DFT results

When TaNb2Ni2Al7 (space group Cm) is calculated with DFT (PBEsol), the conventional cell volume (Z = 2) is 358.0 Å³.
We ran DFT (r2SCAN) on HZn2PS5 (space group P-1) and found that its unit cell volume is 369.1 Å³ and its number of formula units Z is 2.
When IrAs (space group F-43m) is calculated with r2SCAN+rVV10, the volume of the conventional unit cell is 161.9 Å³ and the number of formula units Z is 4.
We ran CHGNet 0.3.0 (machine-learned potential) on NaMoO3 (space group Pm-3m) and found that its unit cell volume is 61.52 Å³ and its number of atoms in the cell is 5.